First-principles data

RbCl2F (P4/mmm)
functional: PBEsol
volume of the unit cell (Z = 1): 106.1 Å³

HoRhIn5 (P4/mmm)
functional: r2SCAN
volume of the unit cell (7 atoms): 158.2 Å³

Ta2NbCrN4 (No. 156)
functional: PBE
remark: doubtful
volume of the unit cell: 99.67 Å³
number of formula units Z: 1

MoSe3 (molybdenum triselenide) (No. 4)
functional: r2SCAN+rVV10
volume of the unit cell (Z = 20): 1931 Å³